Simulation summary

With r²SCAN, we obtain for the La_Hf–S_O pair in m-HfO2 (remark: a level of La_Hf–S_O may be missing) a (+/-) charge transition level above the VBM of 1.51 eV. With HSE, we obtain for Co substituting for Cu in Rh2PtCuAl8 (space group C222) (1 in 4) (remark: doubtful: the cells may differ in a second way, such as a distortion that only some of them made, so their differences needn't come from the stated change) a density of electronic states g(E) within roughly 0.4 eV on either side of the Fermi level of 0.294 states/eV per atom. With r²SCAN, we obtain for As1 La1 O3 (space group P2_1/m) (at 300 K) a lattice thermal conductivity κ_L of an individual 100 nm crystallite along the a axis of 2.2 W/(m·K), an intragrain lattice thermal conductivity along b for a grain size of 100 nm of 1.9 W/(m·K) and a lattice thermal conductivity κ_L of an individual 100 nm crystallite along the c axis of 1.6 W/(m·K). Calculations on the (001) surface of Pt2NiCu3 (space group I41/amd) (22.0 Å film) with r²SCAN+rVV10 yield a work function φ of 5.35 eV. Calculations on Cr2 La9 N18 Ti4 (space group C2/m) with r²SCAN (remark: the magnetic order is undecided) yield a max. atomic moment of 0.26 μ_B, a magnetisation μ_0M of 0.02 T and a magnitude of the spin polarization at the Fermi level of 76 %. Calculations on Br2 F4 Pb3 (space group P-3m1) with GGA-PBEsol yield an electron effective mass of 0.66 m_0. Calculations on Ga2 Ni1 O6 V1 (space group C2/c) with r²SCAN+U yield an elastic stiffness constant C46 of 11.3 GPa. Calculations on Ca2 Co1 Hf1 O6 (space group P2_1/c) with r²SCAN+U yield a Co 3d orbital occupancy per atom of 6.9, a band center ε_3d − E_VBM of occupied Co states of -3.43 eV, a Hf 5d orbital occupancy per atom of 1.8, a band center ε_5d − E_VBM of occupied Hf states of -2.98 eV, an O 2p orbital occupancy per atom of 5.1 and a band center ε_2p − E_VBM of occupied O states of -2.00 eV. With r²SCAN, we obtain for C1 Mg1 N2 (space group P6_3/mmc) a lowest Γ-point phonon frequency excluding acoustic modes (imaginary reported as negative) of 38.17 1/cm, an average high-frequency dielectric constant of 3.208, a n_avg (long-wavelength limit, mean over directions) of 1.791 and a double refraction (n_e − n_o) of 0.506. With PBEsol + spin-orbit coupling, we obtain for Au1 Pd1 Pt1 Ti1 (space group I-4m2) an electron–phonon coupling constant λ of 0.16, a Σλ_ν/λ for the three lowest phonon branches (ν = 1–3) of 26 %, a superconducting transition temperature of 0.00 K, a superconducting critical temperature T_c (anisotropic calculation) of 0.00 K, a γ (with electron-phonon mass enhancement) of 4.1 mJ/(K² mol of formula units) and a sum of the spin-up and spin-down DOS at the Fermi energy of 0.38 per eV per atom. With r²SCAN+rVV10, we obtain for C12H11Cl2N5O2 (space group P-1) an E_above_hull of 351 meV atom⁻¹, a cohesive energy of the solid of 4.82 eV/atom and a density of 1.62 g/cm3. Calculations on post-perovskite CaRhO3 with r²SCAN yield a pressure coefficient of the highest-frequency mode of 6.5 cm-1/GPa, a mode Grüneisen parameter γ(ω_max) of 1.85, a smallest Gruneisen parameter of phonon modes at 50 cm-1 and above of 0.79 and an elastic bulk modulus of 172 GPa.